Computed values

compound; symmetry; method; result
Zr3SrBa2O9; Pmm2; MACE-MPA-0 (machine-learned potential); "volume of the unit cell 228.5 Å³; number of formula units Z 1"
RuTiLa2O6; P4/mmm; DFT (PBEsol); volume of the unit cell (Z = 1) 120.2 Å³
cubic NiIrSr2O6; -; DFT-LDA; "volume of the unit cell 459.1 Å³; number of atoms in the cell 40; volume per atom 11.48 Å³"
Pd2Nb; C2/m; hybrid DFT (HSE06); "volume of the unit cell (Z = 2) 92.66 Å³; volume per atom 15.44 Å³"
HfO2; C2/c; hybrid DFT (HSE06); volume of the unit cell (36 atoms) 413.3 Å³
rock-salt CeTe; -; r2SCAN+rVV10; "volume of the unit cell 263.0 Å³; number of atoms in the cell 8"
ScBN2; P4/mmm; PET-OMAD-S (machine-learned potential); "volume of the unit cell 36.48 Å³; number of formula units Z 1"
PdFeHf2Sb2; I-42d; DFT (r2SCAN); "volume of the unit cell 473.0 Å³; number of formula units Z 4"
TaSbO5; I4mm; MACE-MPA-0 (machine-learned potential); "volume of the unit cell 265.6 Å³; number of atoms in the cell 14"
Be2MgO3; Pbcn; DFT (r2SCAN); "volume of the unit cell (Z = 4) 196.3 Å³; volume per atom 8.180 Å³"
Cs8Ag; I4/m; DFT (r2SCAN); "volume of the unit cell (Z = 2) 1839 Å³; volume per atom 102.2 Å³"
PdS2; Pnnm; DFT (PBEsol); "volume of the unit cell 102.8 Å³; number of atoms in the cell 6"
Cu5Bi6O12; P-1; r2SCAN+U+rVV10; volume of the unit cell (23 atoms) 354.0 Å³
luzonite-type In3GaAs4; P-43m; DFT (PBEsol); "volume of the unit cell 214.4 Å³; number of formula units Z 1; volume per atom 26.80 Å³"
GaZnIrFe2RuTi2; I212121; MACE-MPA-0 (machine-learned potential); "volume of the unit cell 434.5 Å³; number of formula units Z 4; volume per atom 13.58 Å³"
Be2I3Br; P2221; r2SCAN+rVV10; "volume of the unit cell 366.4 Å³; number of formula units Z 2; volume per atom 30.53 Å³"